* CuNb11 (space group Immm): r2SCAN meta-GGA volume of the unit cell 420.9 Å³, number of formula units Z 2